DFT results

compound & space group & functional & result \\
\hline
Ca$_2$ZnF$_8$ & P$\bar{1}$ & r²SCAN & electric field gradient V$_{zz}$ at Ca 2.03 ×10²¹ V/m²; asymmetry parameter of the electric field gradient at Ca 0.91; Ca quadrupolar coupling constant C$_Q$ (absolute value) 2.00 MHz; max. NQR freq. (Ca) 0.391 MHz; electric field gradient V$_{zz}$ at Zn -5.44 ×10²¹ V/m²; asymmetry parameter of the electric field gradient at Zn 0.87 \\
Sc$_8$MgHf$_2$ & C2/m & r²SCAN & electric field gradient V$_{zz}$ at Mg 0.15 ×10²¹ V/m²; asymmetry parameter of the electric field gradient at Mg 0.72; Mg quadrupolar coupling constant C$_Q$ (absolute value) 0.728 MHz; max. NQR freq. (Mg) 0.202 MHz; electric field gradient V$_{zz}$ at Hf 6.50 ×10²¹ V/m²; asymmetry parameter of the electric field gradient at Hf 0.82 \\
Ba$_2$HgBr$_6$ & P2$_1$/c & r2SCAN+rVV10 & electric field gradient V$_{zz}$ at Ba 4.78 ×10²¹ V/m²; asymmetry parameter of the electric field gradient at Ba 0.27; Ba quadrupolar coupling constant C$_Q$ (absolute value) 27.3 MHz; max. NQR freq. (Ba) 13.8 MHz \\
Fr$_3$AuSe$_2$ & R$\bar{3}$c & r2SCAN+rVV10 & electric field gradient V$_{zz}$ at Fr 13.0 ×10²¹ V/m²; asymmetry parameter of the electric field gradient at Fr 0.81; electric field gradient V$_{zz}$ at Se 22.9 ×10²¹ V/m²; asymmetry parameter of the electric field gradient at Se 0.00 \\
Tl$_3$Mn$_2$PaS$_6$ & C2/m & r²SCAN & electric field gradient V$_{zz}$ at Mn 0.70 ×10²¹ V/m²; asymmetry parameter of the electric field gradient at Mn 0.12; Mn quadrupolar coupling constant C$_Q$ (absolute value) 5.58 MHz; max. NQR freq. (Mn) 1.67 MHz \\
Mg$_2$TiAl$_5$ & I4/mmm & r²SCAN & electric field gradient V$_{zz}$ at Mg -0.15 ×10²¹ V/m²; asymmetry parameter of the electric field gradient at Mg 0.00; Mg quadrupolar coupling constant C$_Q$ (absolute value) 0.719 MHz; max. NQR freq. (Mg) 0.216 MHz; electric field gradient V$_{zz}$ at Ti -2.50 ×10²¹ V/m²; asymmetry parameter of the electric field gradient at Ti 0.00 \\
Rb6Si2O7 & P21/c & r²SCAN & electric field gradient V$_{zz}$ at Si 3.89 ×10²¹ V/m²; asymmetry parameter of the electric field gradient at Si 0.05 \\
RbCuTiTe$_2$Se & P2$_1$/m & r2SCAN+rVV10 & electric field gradient V$_{zz}$ at Se -5.28 ×10²¹ V/m²; asymmetry parameter of the electric field gradient at Se 0.21 \\
Sr$_3$Pt$_7$Ga$_2$ & R$\bar{3}$m & r²SCAN & electric field gradient V$_{zz}$ at Ga -8.09 ×10²¹ V/m²; asymmetry parameter of the electric field gradient at Ga 0.00; Ga quadrupolar coupling constant C$_Q$ (absolute value) 33.4 MHz; max. NQR freq. (Ga) 16.7 MHz \\
SrRh2Cu4 & I4/mmm & r²SCAN & electric field gradient V$_{zz}$ at Cu -4.59 ×10²¹ V/m²; asymmetry parameter of the electric field gradient at Cu 0.82; Cu quadrupolar coupling constant C$_Q$ (absolute value) 24.4 MHz; max. NQR freq. (Cu) 13.5 MHz \\
Ni3In2Te2 & R-3m & r²SCAN & electric field gradient V$_{zz}$ at Ni 2.59 ×10²¹ V/m²; asymmetry parameter of the electric field gradient at Ni 0.21; Ni quadrupolar coupling constant C$_Q$ (absolute value) 10.1 MHz; max. NQR freq. (Ni) 5.10 MHz; electric field gradient V$_{zz}$ at Te -12.8 ×10²¹ V/m²; asymmetry parameter of the electric field gradient at Te 0.00 \\
KLiLaTe$_4$ & P4/nmm & r2SCAN+rVV10 & electric field gradient V$_{zz}$ at K 0.95 ×10²¹ V/m²; asymmetry parameter of the electric field gradient at K 0.00; K quadrupolar coupling constant C$_Q$ (absolute value) 1.38 MHz; max. NQR freq. (K) 0.691 MHz; electric field gradient V$_{zz}$ at Li -0.01 ×10²¹ V/m²; electric field gradient V$_{zz}$ at La 0.91 ×10²¹ V/m² \\
V$_2$WRu$_3$ & P4/mmm & r²SCAN & electric field gradient V$_{zz}$ at V 1.68 ×10²¹ V/m²; asymmetry parameter of the electric field gradient at V 0.00; V quadrupolar coupling constant C$_Q$ (absolute value) 2.12 MHz; max. NQR freq. (V) 0.454 MHz; electric field gradient V$_{zz}$ at W 0.79 ×10²¹ V/m²; asymmetry parameter of the electric field gradient at W 0.00 \\
Ba$_2$SrPt & Pnna & r²SCAN & electric field gradient V$_{zz}$ at Ba 4.97 ×10²¹ V/m²; asymmetry parameter of the electric field gradient at Ba 0.31; Ba quadrupolar coupling constant C$_Q$ (absolute value) 28.3 MHz; max. NQR freq. (Ba) 14.4 MHz; electric field gradient V$_{zz}$ at Sr -5.98 ×10²¹ V/m²; asymmetry parameter of the electric field gradient at Sr 0.21 \\
As2LaO2YZn2 & P4mm & r²SCAN & electric field gradient V$_{zz}$ at La 6.17 ×10²¹ V/m²; asymmetry parameter of the electric field gradient at La 0.00; La quadrupolar coupling constant C$_Q$ (absolute value) 30.8 MHz; max. NQR freq. (La) 6.59 MHz; electric field gradient V$_{zz}$ at Y 10.5 ×10²¹ V/m²; asymmetry parameter of the electric field gradient at Y 0.00 \\
LaAgIn$_2$ & I4/mmm & r²SCAN & electric field gradient V$_{zz}$ at La 2.43 ×10²¹ V/m²; asymmetry parameter of the electric field gradient at La 0.00; La quadrupolar coupling constant C$_Q$ (absolute value) 12.1 MHz; max. NQR freq. (La) 2.59 MHz; electric field gradient V$_{zz}$ at Ag 0.45 ×10²¹ V/m²; asymmetry parameter of the electric field gradient at Ag 0.00 \\
BaCa$_2$Mg$_2$Ga$_2$ & R$\bar{3}$m & r²SCAN & electric field gradient V$_{zz}$ at Ga 1.89 ×10²¹ V/m²; asymmetry parameter of the electric field gradient at Ga 0.00; Ga quadrupolar coupling constant C$_Q$ (absolute value) 7.81 MHz; max. NQR freq. (Ga) 3.91 MHz \\
V2AlC & R3m & r²SCAN & electric field gradient V$_{zz}$ at Al -3.35 ×10²¹ V/m²; asymmetry parameter of the electric field gradient at Al 0.00; Al quadrupolar coupling constant C$_Q$ (absolute value) 11.9 MHz; max. NQR freq. (Al) 3.56 MHz; electric field gradient V$_{zz}$ at C 0.27 ×10²¹ V/m²; asymmetry parameter of the electric field gradient at C 0.00 \\
SrSmAlO4 & I4mm & r²SCAN & electric field gradient V$_{zz}$ at Sr -3.84 ×10²¹ V/m²; asymmetry parameter of the electric field gradient at Sr 0.00; Sr quadrupolar coupling constant C$_Q$ (absolute value) 28.3 MHz; max. NQR freq. (Sr) 4.72 MHz; electric field gradient V$_{zz}$ at Al 1.65 ×10²¹ V/m²; asymmetry parameter of the electric field gradient at Al 0.00 \\
BiAlSe2 & C2/c & r2SCAN+rVV10 & electric field gradient V$_{zz}$ at Bi 62.3 ×10²¹ V/m²; asymmetry parameter of the electric field gradient at Bi 0.02; Bi quadrupolar coupling constant C$_Q$ (absolute value) 636 MHz; max. NQR freq. (Bi) 106 MHz; electric field gradient V$_{zz}$ at Al -0.46 ×10²¹ V/m²; asymmetry parameter of the electric field gradient at Al 0.74 \\
Mn$_3$Ni$_4$Al & I4/mmm & r²SCAN & electric field gradient V$_{zz}$ at Ni -2.63 ×10²¹ V/m²; asymmetry parameter of the electric field gradient at Ni 0.45; Ni quadrupolar coupling constant C$_Q$ (absolute value) 10.3 MHz; max. NQR freq. (Ni) 5.31 MHz; electric field gradient V$_{zz}$ at Al 0.30 ×10²¹ V/m²; asymmetry parameter of the electric field gradient at Al 0.00 \\
Rh$_3$Te$_8$ & R$\bar{3}$ & r2SCAN+rVV10 & electric field gradient V$_{zz}$ at Rh -4.22 ×10²¹ V/m²; asymmetry parameter of the electric field gradient at Rh 0.77 \\
TlAgHg$_2$Cl$_6$ & C2/c & r2SCAN+rVV10 & electric field gradient V$_{zz}$ at Tl 3.32 ×10²¹ V/m²; asymmetry parameter of the electric field gradient at Tl 0.42; electric field gradient V$_{zz}$ at Ag 8.13 ×10²¹ V/m²; asymmetry parameter of the electric field gradient at Ag 0.46 \\
SrAgAu2Al & I-4m2 & r²SCAN & electric field gradient V$_{zz}$ at Sr 3.72 ×10²¹ V/m²; asymmetry parameter of the electric field gradient at Sr 0.00; Sr quadrupolar coupling constant C$_Q$ (absolute value) 27.5 MHz; max. NQR freq. (Sr) 4.58 MHz; electric field gradient V$_{zz}$ at Ag 2.06 ×10²¹ V/m²; asymmetry parameter of the electric field gradient at Ag 0.00 \\